DFT results

r2SCAN predicts that Au₂CNV₄ (P3̄m1) has a convex hull distance ΔE_hull of 49 meV per atom, a cohesive energy Ec of 5.34 eV per atom, a total DOS at the Fermi energy of 0.59 per eV per atom, an unrenormalised electronic heat capacity coefficient of 11.12 mJ/(mol K²), a D_calc of 10.49 g cm⁻³ and a formation energy with SOC of -0.611 eV per atom.
r2SCAN predicts that Ba₃Rh₄Si₁₆ (I4/mmm) has a convex hull distance ΔE_hull of 96 meV per atom, a cohesive energy Ec of 4.84 eV per atom, a total DOS at the Fermi energy of 0.43 per eV per atom, an unrenormalised electronic heat capacity coefficient of 23.2 mJ/(mol K²) and a D_calc of 4.94 g cm⁻³.
r2SCAN gives AlFeMnPt (F4̄3m) a convex hull distance ΔE_hull of 109 meV per atom, a cohesive energy Ec of 4.80 eV per atom, a total DOS at the Fermi energy of 0.38 per eV per atom, an unrenormalised electronic heat capacity coefficient of 3.56 mJ/(mol K²), a D_calc of 10.13 g cm⁻³ and a formation energy with SOC of -0.506 eV per atom.
r2SCAN predicts that Ge₂In₃RhSr₃ (P6̄2m) has a convex hull distance ΔE_hull of 99 meV per atom, a cohesive energy Ec of 3.47 eV per atom, a total DOS at the Fermi energy of 0.68 per eV per atom, an unrenormalised electronic heat capacity coefficient of 14.49 mJ/(mol K²) and a D_calc of 6.28 g cm⁻³.